Calculated properties

formula	space group	case	functional	remark	result
CrAl2	Pnma	(013) surface, ending in CrAl2 over CrAl2	r²SCAN	-	surface formation energy 1.25 J/m2
Nb2CuAl3	No. 166	Va(Al) (q = 0) defect, 24-atom cell, from the pure elements	HSE	doubtful: it includes the strain energy of another functional's geometry	defect formation enthalpy ΔH_f 3.17 eV
CaNi2AgZn2	No. 164	-	HSE03	-	mean atomic volume 17.0 Å^3/atom
Fr3P2	C2/c	-	r2SCAN+rVV10	-	plasma frequency ω_p 0.99 eV; √⟨v_F²⟩ 1.80 ×10⁵ m/s; product of electrical resistivity ρ and carrier mean free path λ 99.7 ×10⁻¹⁶ Ω m²; minimum unscreened plasma frequency 0.78 eV; maximum plasma energy ħω_p 1.31 eV; product of bulk resistivity and mean free path (ρ_0λ) along the optimal axis 62.7 ×10⁻¹⁶ Ω m²
Y5RuPd2	No. 55	-	r²SCAN	-	ρλ product along the least favorable axis 50.3 ×10⁻¹⁶ Ω m²
Er3Si5/Si(100) stack	-	-	r2SCAN with HSE06 band edges	this method failed its lab check; 4f levels left out	n-type Schottky barrier height 0.17 eV; p-type Schottky barrier height 0.95 eV
chalcopyrite magnesium silicon arsenide	-	-	r²SCAN	-	mass-specific heat capacity at 300 K 0.440 J/g·K
C4H2Cl2N4O3	No. 14	-	r2SCAN+rVV10	-	formation energy relative to the convex hull 591 meV atom⁻¹; crystal binding energy relative to isolated atoms 4.41 eV/atom; calculated density 1.98 g/cc
BeCu2SiS4	I-42m	-	r²SCAN	-	lowest optical phonon frequency at Γ (imaginary shown as negative) 109.5 cm⁻¹; average ε_∞ 6.590; mean long-wavelength refractive index 2.567
InGa5Te3Se3	No. 8	+2% uniaxial strain along [010], other dimensions held	rVV10	-	lowest optical phonon frequency at Γ (imaginary shown as negative) 40.40 cm⁻¹
Ni5Ge	C2/m	(001) surface, ending in Ge over Ni	r²SCAN	-	electron work function 4.80 eV
Cs3La2CeSe6	No. 12	-	r2SCAN+rVV10	-	Ce–Se nearest-neighbor distance 3.00 Å; La–Se nearest-neighbor distance 3.03 Å; Cs–Se nearest-neighbor distance 3.61 Å